First-principles data

tetragonal HfSiO<sub>4</sub> (space group I4<sub>1</sub>/amd, No. 141), fluorine–vacancy defect pair (FO–VSi) by HSE06 (remark: the host may rearrange around F_O–v_Si(+2); a lower state of F_O–v_Si(+2) may be missing; F_O–v_Si can rearrange into a lower defect; v_Si(+2) can rearrange into a lower defect; the host may rearrange around v_Si(+2); v_Si can rearrange into a lower defect) -> binding energy (positive means attraction) for p-type limit, E<sub>F</sub> = E<sub>v</sub> 2.93 eV